compound & space group & method & result \\
\hline
Pd$_5$PtTi$_6$ & Cmmm & r²SCAN & states at the Fermi level per eV per atom of its element (Ti 3d) 1.11; states at the Fermi level per eV per atom of its element (Pd 4d) 0.25; states at the Fermi level per eV per atom of its element (Pt 5d) 0.29 \\
CuIrZr & Cmcm & r²SCAN & states at the Fermi level per eV per atom of its element (Zr 4d) 0.87; states at the Fermi level per eV per atom of its element (Ir 5d) 0.24; states at the Fermi level per eV per atom of its element (Cu 3d) 0.17 \\
La2Ni4Sn3Sb & P-4m2 & r²SCAN & states at the Fermi level per eV per atom of its element (La 5d) 0.71; states at the Fermi level per eV per atom of its element (La 4f) 0.090; states at the Fermi level per eV per atom of its element (Ni 3d) 0.58; states at the Fermi level per eV per atom of its element (Sn 5s) 0.046; states at the Fermi level per eV per atom of its element (Sn 5p) 0.38; states at the Fermi level per eV per atom of its element (Sb 5s) 0.054 \\
GeLaRh$_2$Sb & P4/nmm & r²SCAN & states at the Fermi level per eV per atom of its element (La 5d) 0.64; states at the Fermi level per eV per atom of its element (La 4f) 0.069; states at the Fermi level per eV per atom of its element (Rh 4d) 0.59; states at the Fermi level per eV per atom of its element (Ge 4s) 0.020; states at the Fermi level per eV per atom of its element (Ge 4p) 0.32; states at the Fermi level per eV per atom of its element (Sb 5s) 0.014 \\
BiLa$_3$Te$_2$ & Cmmm & r²SCAN+rVV10 & states at the Fermi level per eV per atom of its element (La 5d) 0.74; states at the Fermi level per eV per atom of its element (La 4f) 0.17; states at the Fermi level per eV per atom of its element (Bi 6s) 0.004; states at the Fermi level per eV per atom of its element (Bi 6p) 0.095; states at the Fermi level per eV per atom of its element (Te 5s) 0.003; states at the Fermi level per eV per atom of its element (Te 5p) 0.060 \\
Co$_2$In$_4$SnZr$_4$ & P2/m & r²SCAN & states at the Fermi level per eV per atom of its element (Zr 4d) 0.42; states at the Fermi level per eV per atom of its element (Co 3d) 0.23; states at the Fermi level per eV per atom of its element (In 5s) 0.022; states at the Fermi level per eV per atom of its element (In 5p) 0.13; states at the Fermi level per eV per atom of its element (Sn 5s) 0.027; states at the Fermi level per eV per atom of its element (Sn 5p) 0.13 \\
CdGaRh$_2$ & P4/mmm & r²SCAN & states at the Fermi level per eV per atom of its element (Rh 4d) 0.49; states at the Fermi level per eV per atom of its element (Cd 4d) 0.012; states at the Fermi level per eV per atom of its element (Ga 4s) 0.014; states at the Fermi level per eV per atom of its element (Ga 4p) 0.12 \\
AgCr$_2$Pd$_9$ & P4/mmm & r²SCAN & states at the Fermi level per eV per atom of its element (Cr 3d) 1.77; states at the Fermi level per eV per atom of its element (Pd 4d) 1.27; states at the Fermi level per eV per atom of its element (Ag 4d) 0.13 \\
WCr5 & Cmmm & r²SCAN & states at the Fermi level per eV per atom of its element (W 5d) 0.16; states at the Fermi level per eV per atom of its element (Cr 3d) 0.12 \\
AmO$_6$Ra$_2$W & Fm$\bar{3}$m & r²SCAN+U & states at the Fermi level per eV per atom of its element (Ra 6d) 0.013; states at the Fermi level per eV per atom of its element (Am 6d) 0.036; states at the Fermi level per eV per atom of its element (Am 5f) 1.53; states at the Fermi level per eV per atom of its element (W 5d) 0.11; states at the Fermi level per eV per atom of its element (O 2p) 0.032 \\
Al$_4$Pt$_3$SiSr$_2$ & P$\bar{4}$m2 & r²SCAN & states at the Fermi level per eV per atom of its element (Sr 4d) 0.50; states at the Fermi level per eV per atom of its element (Pt 5d) 0.23; states at the Fermi level per eV per atom of its element (Al 3p) 0.47; states at the Fermi level per eV per atom of its element (Si 3p) 0.23 \\
NaCuPaSe4 & P21/m & r²SCAN & states at the Fermi level per eV per atom of its element (Cu 3d) 0.056; states at the Fermi level per eV per atom of its element (Pa 6d) 0.031; states at the Fermi level per eV per atom of its element (Pa 5f) 0.44; states at the Fermi level per eV per atom of its element (Se 4p) 0.075 \\